{"formula": "RuWTa₂", "sg": "No. 216", "xc": "DFT-HSE06", "volume of the conventional unit cell (Z = 4) [Å³]": 256.0, "volume per atom [Å³]": 16.00}
{"formula": "YScO3", "sg": "R3c", "xc": "DFT-r2SCAN", "cell volume (hexagonal axes, Z = 6) [Å³]": 384.9, "volume per atom [Å³]": 12.83}
{"formula": "Cu₃KS₂", "sg": "No. 12", "xc": "MS2", "unit cell volume [Å³]": 419.8, "number of atoms in the cell": 24}
{"formula": "CuNa₇Te₂O₁₀", "sg": "No. 2", "xc": "DFT-r2SCAN", "volume of the conventional unit cell (Z = 1) [Å³]": 244.6, "volume per atom [Å³]": 12.23}
{"formula": "antifluorite Na₂Se", "xc": "PBEsol+D3(BJ)", "conventional cell volume (12 atoms) [Å³]": 293.6, "volume per atom [Å³]": 24.47}
{"formula": "Ni₅Sc₄Y", "sg": "No. 123", "xc": "DFT-r2SCAN", "cell volume V (10 atoms) [Å³]": 162.7}
{"formula": "PdCo₃Fe₄", "sg": "No. 229", "xc": "MACE-MPA-0 (machine-learned potential)", "volume of the unit cell [Å³]": 196.8, "number of atoms in the cell": 16}
{"formula": "cubic NaO₃Cl", "xc": "MACE-MPA-0 (machine-learned potential)", "conventional cell volume (20 atoms) [Å³]": 301.2}